Task: estimate the LDA result for rhombohedral ordered AlP0.5As0.5 (space group R3m, No. 160) (under biaxial strain of -2.4% in the (10-10) plane).
Answer: energy relative to the unstrained cell 12.60 meV/atom and mean in-plane stress, positive in tension -4.024 GPa

Task: estimate the PET-OMat-S (machine-learned potential) result for alpha-tellurium dioxide (+3% biaxial (001) strain at constant perpendicular cell length).
Answer: energy relative to the unstrained cell 5.290 meV/atom and mean in-plane stress, positive in tension 1.594 GPa

Task: estimate the r2SCAN result for Cd4SSe3 (space group Pm) (-1.6% biaxial strain in the (001) plane).
Answer: energy relative to the unstrained cell 3.128 meV/atom and mean in-plane stress, positive in tension -1.119 GPa

Task: estimate the r2SCAN result for monoclinic ordered CdSe0.25Te0.75 (space group Pm, No. 6) (under biaxial strain of -0.5% in the (001) plane).
Answer: energy relative to the unstrained cell 0.330 meV/atom and mean in-plane stress, positive in tension -0.315 GPa

Q: What does MACE-MPA-0+D3(BJ) (machine-learned potential) give for cubic ordered Cd0.75Zn0.25O (space group P-43m, No. 215) (under biaxial strain of +0.5% in the (110) plane)?
A: The energy relative to the unstrained cell is 0.291 meV/atom and the mean in-plane stress, positive in tension is 0.610 GPa.

Task: estimate the LDA result for orthorhombic ClGaS (space group Amm2, No. 38) (under biaxial strain of +1.5% in the (001) plane) (remark: doubtful: it relaxed to a cell whose proportions differ from the given one's by over 8%).
Answer: energy relative to the unstrained cell 2.245 meV/atom and mean in-plane stress, positive in tension 1.223 GPa

Q: What does PBEsol give for ScSbSe (space group P4/nmm) (+4.5% uniaxial strain along [001]) (remark: doubtful)?
A: The energy relative to the unstrained cell is 14.44 meV/atom.

Q: What does rVV10 give for trigonal mercury oxide (HgO) (space group P3221, No. 154) (+2.4% [0001] uniaxial strain)?
A: The energy relative to the unstrained cell is 1.476 meV/atom and the uniaxial stress, positive in tension is 1.181 GPa.